We ran r²SCAN on rhombohedral Al3B4N7 (No. 160) (remark: without LO-TO splitting) and found that its maximum zone-center phonon frequency (no LO-TO splitting) is 1242 1/cm.
We ran r²SCAN on monoclinic Lu4MnS7 (No. 8) and found that its spacing between the uppermost valence band and the next one of like spin is 0.02 eV.
We ran r²SCAN on tetragonal TlPrMo2O8 (No. 126) and found that its mean onsite force constant of the thallium atoms is 21 N/m, its mean onsite force constant of the praseodymium atoms is 190 N/m, its mean onsite force constant of the molybdenum atoms is 942 N/m and its mean onsite force constant of the oxygen atoms is 244 N/m.
We ran r²SCAN on cubic MnTeS (No. 216) and found that its Mn-projected spin moment magnitude from a calculation with spin-orbit coupling is 3.26 μB and its Te-projected spin moment magnitude from a calculation with spin-orbit coupling is 0.30 μB.
We ran HSE06 on orthorhombic YU2O6 (No. 44) and found that its max. abs. magnetic moment per U atom (within atomic spheres) is 1.68 μB.
We ran r2SCAN+rVV10 with HSE06 band edges on a P-3m1 MgO2H2(0001)/P63/mmc molybdenum ditelluride (0001) heterostructure and found that its ΔEv (film relative to the substrate) is -0.54 eV and its ΔEc (film relative to the substrate) is 4.80 eV.
We ran r²SCAN on orthorhombic Sr2NiIrGa4 (No. 38) and found that its hyperbolic spectral bandwidth Δ(ħω) is 0.00 eV and its absorptive part ε2 of the interband dielectric function averaged from 800 to 2500 nm is 37.
We ran r²SCAN on tetragonal Ca2CuAu3Ga4 (No. 115) and found that its R(450 nm) is 63 %, its R(550 nm) is 71 %, its R(633 nm) is 68 % and its R(650 nm) is 66 %.
When orthorhombic Mg6RhPt5 (No. 65) is calculated with r²SCAN, the 11 component of the elastic stiffness tensor in Voigt notation is 222 GPa, the 12 component of the elastic stiffness tensor in Voigt notation is 69.0 GPa, the 13 component of the elastic stiffness tensor in Voigt notation is 126 GPa, the 22 component of the elastic stiffness tensor in Voigt notation is 222 GPa, the 23 component of the elastic stiffness tensor in Voigt notation is 126 GPa and the 33 component of the elastic stiffness tensor in Voigt notation is 128 GPa.
We ran PBEsol on orthorhombic ordered Ba0.75Sr0.25S0.25Se0.75 (No. 47) (remark: doubtful) and found that its effective mass of electrons is 0.40 m_e.
We ran r2SCAN+rVV10 on C8H10Br2N6Zn (P-1) and found that its mean atoms-in-molecules (AIM) charge on Zn is 1.10 e, its mean atoms-in-molecules (AIM) charge on C is 0.69 e, its mean atoms-in-molecules (AIM) charge on N is -1.32 e, its mean atoms-in-molecules (AIM) charge on H is 0.26 e and its mean atoms-in-molecules (AIM) charge on Br is -0.63 e.
We ran HSE06 on monoclinic SbSe2 (No. 12) and found that its calculated minimum direct band gap is 1.29 eV.
We ran HSE06 with spin–orbit coupling on electron transport in monoclinic LuBiO3 (No. 15) and found that its Seebeck coefficient α for a doping density of 1e+18/cm³ at 600 K is -552 μV/K, its Seebeck coefficient α for a doping density of 1e+19/cm³ at 600 K is -355 μV/K, its Seebeck coefficient α for a doping density of 1e+20/cm³ at 600 K is -176 μV/K and its Seebeck coefficient α for a doping density of 1e+21/cm³ at 600 K is -73 μV/K.
We ran r²SCAN on YFeRh4Ga2 (P4/mmm) (remark: metallic, and in good metals electrons carry most of the heat) and found that its B/G is 2.60, its speed of sound (longitudinal) is 5.27 km s⁻¹, its transverse acoustic velocity is 2.66 km s⁻¹, its average elastic wave velocity vm is 2.98 km s⁻¹, its TD is 360 K and its amorphous limit of the lattice thermal conductivity is 0.97 W m-1 K-1.
When hexagonal calcium monoaluminate (No. 182) is calculated with r2SCAN+rVV10, the mass per unit volume is 2.85 g/cm³, the formation energy with respect to competing phases is 163 meV/atom and the cohesive energy is 6.23 eV atom⁻¹. In the lab, CaAl2O4 (P21/c) shows a density of 2.981 g/cm³ (298 K).
We ran r2SCAN+U and HSE06 on tetragonal MgMn5O8 (No. 119) and found that its electronic part of the relative permittivity (εel) is 4.41, its ionic dielectric constant ε_ion is 6.11, its optical refractive index is 2.10, its refractive index anisotropy (Δn) is 0.268, its R (below Eg) is 0.126 and its electronic polarizability volume is 19.8 Å³ per formula unit.
When orthorhombic SrMn6O11 (No. 36) is calculated with r2SCAN+U, the maximum local spin magnetic moment μ_spin within a sphere is 3.65 μB, the average spin splitting in the highest 1 eV of occupied states is 0.005 eV and the average spin splitting in the lowest 1 eV of unoccupied states is 0.004 eV.
When a H interstitial neighboring antisite Si on the N sublattice in β-trisilicon tetranitride (No. 176) is calculated with r²SCAN, the binding energy Eb for (Si_{N}-H_{i})^+2 formed from Si_{N}^+1 + H_{i}^+1 (positive if bound) is -0.66 eV, the binding energy Eb for (Si_{N}-H_{i})^0 formed from Si_{N}^-1 + H_{i}^+1 (positive if bound) is 2.31 eV and the binding energy Eb for (Si_{N}-H_{i})^-2 formed from Si_{N}^-1 + H_{i}^-1 (positive if bound) is -0.06 eV.
When ThCuSnH (P-3m1) is calculated with r²SCAN, the DOS(EF) (with SOC) is 0.06 per eV per atom.
When Hg4SSeTe2 (I-42m) (-1.2% uniaxial strain along [110]) is calculated with PET-OMat-S+D3(BJ) (machine-learned potential), the strain energy Es is 0.520 meV/atom and the uniaxial normal stress (compression negative) is -0.462 GPa.
We ran r²SCAN on LaPdZnSi2 (I-4m2) and found that its orbital-resolved DOS at EF for La 5d (eV⁻¹ per La atom) is 0.39, its orbital-resolved DOS at EF for La 4f (eV⁻¹ per La atom) is 0.064, its orbital-resolved DOS at EF for Pd 4d (eV⁻¹ per Pd atom) is 0.16, its orbital-resolved DOS at EF for Zn 3d (eV⁻¹ per Zn atom) is 0.011 and its orbital-resolved DOS at EF for Si 3p (eV⁻¹ per Si atom) is 0.22.
We ran r2SCAN+rVV10 on monoclinic C16H12K2O6 (No. 14) and found that its B/G is 2.50, its speed of sound (longitudinal) is 4.71 km s⁻¹, its transverse acoustic velocity is 2.41 km s⁻¹, its average elastic wave velocity vm is 2.70 km s⁻¹, its TD is 367 K and its amorphous limit of the lattice thermal conductivity is 1.1 W m-1 K-1.
We ran r2SCAN+rVV10 and r2SCAN on triclinic Ba2YGaS5 (No. 2) and found that its electron–LO-phonon coupling constant αe is 1.96, its electron polaron binding energy is 63 meV, its m*_pol (electron) is 0.87 m_e, its hole–LO-phonon Fröhlich coupling αh is 2.50, its hole-polaron binding energy Eb is 82 meV and its effective mass of the hole polaron is 1.7 m_e.
When hexagonal CaAu2 (No. 194) is calculated with r²SCAN (remark: metallic, and in good metals electrons carry most of the heat), the B/G is 5.42, the speed of sound (longitudinal) is 2.83 km s⁻¹, the transverse acoustic velocity is 1.09 km s⁻¹, the average elastic wave velocity vm is 1.24 km s⁻¹, the TD is 130 K and the amorphous limit of the lattice thermal conductivity is 0.35 W m-1 K-1.